DFT-PBEsol predicts that SrLaF5 in P4/mmm has a formation enthalpy of -4.0 eV atom⁻¹.
DFT-r2SCAN gives Y3Pt2Si4 in C2/m (remark: metallic, and in good metals electrons carry most of the heat) a ratio of bulk to shear moduli (K/G) of 1.94, a speed of sound (longitudinal) of 5.23 km s⁻¹, a shear-wave speed c_s of 2.89 km s⁻¹, a Debye sound velocity v_D of 3.22 km s⁻¹, a T_D of 355 K and a κ_min of 0.84 W/(m K).
r2SCAN+U gives Sr2CuO2(CO3) in I-42m a first-neighbor distance r(C–O) of 1.29 Å, a first-neighbor distance r(Cu–O) of 1.93 Å and a first-neighbor distance r(Sr–O) of 2.55 Å.
r2SCAN+U predicts that Ce2O3 (cerium(III) oxide) in P-3m1, trigonal (temp. 300 K) has a 100 × F_cubic/F_harmonic at classical thermal displacements of 15, a four-phonon share of heat-carrying phonon scattering in per cent of 13 and a percentage of lattice thermal conductivity from wave-like tunnelling of 7.
r2SCAN+rVV10 shifted to the HSE06 gap gives CaWO4·2H2O in C2/c, monoclinic a n(0) of 1.70, an electronic part of the relative permittivity (ε_el) of 2.90, an optical constant n at 589 nm of 1.72, a long-wavelength refractive-index anisotropy of 0.017, a birefringence (λ = 589 nm) of 0.019 and an Abbe value of 47.
r2SCAN+rVV10 gives amorphous SnSiMgOx (Sn:Si:Mg = 66:20:14) (remark: a learned potential made the glass) a harmonic lattice specific heat C_V at 100 K of 0.173 kJ/(kg K), a harmonic lattice specific heat C_V at 150 K of 0.264 kJ/(kg K), a harmonic lattice specific heat C_V at 200 K of 0.337 kJ/(kg K), a harmonic lattice specific heat C_V at 250 K of 0.393 kJ/(kg K), a harmonic lattice specific heat C_V at room temperature of 0.436 kJ/(kg K) and a harmonic lattice specific heat C_V at 400 K of 0.494 kJ/(kg K).
DFT-r2SCAN predicts that Ba2O6PaPd in P4/mmm, tetragonal has a Ba 5d projected DOS at the Fermi level (states/eV per Ba atom) of 0.003, a Pd 4d projected DOS at the Fermi level (states/eV per Pd atom) of 0.41, a Pa 6d projected DOS at the Fermi level (states/eV per Pa atom) of 0.005, a Pa 5f projected DOS at the Fermi level (states/eV per Pa atom) of 0.022 and an O 2p projected DOS at the Fermi level (states/eV per O atom) of 0.043.
r2SCAN+rVV10 gives Ga2AsP (100) [zincblende (110)]/GaP (110) a work of separation per unit interface area of 2.13 J m-2, a shortest interfacial contact distance of 2.34 Å and an interface dipole potential step of -0.03 eV.